Calculated properties

crystal & symmetry & theory & result \\
\hline
F$_{4}$MoNa & P2$_{1}$/c & r2SCAN+U & 4d-projected electron count per Mo site in the occupied bands 3.8; occupied Mo 4d band center relative to the valence band maximum -2.54 eV; 2p-projected electron count per F site in the occupied bands 5.7; occupied F 2p band center relative to the valence band maximum -4.39 eV \\
Co6PdPt & P-6m2 & r2SCAN & shear modulus 89 GPa; Young's modulus of elasticity 235 GPa \\
CaNb2Se6 & C2/m & HSE06 & calculated direct gap E$_{g}$,dir 1.242 eV \\
Al$_{2}$Ba$_{3}$ & Cmmm & r2SCAN & volume per atom 43.6 Å^3/atom \\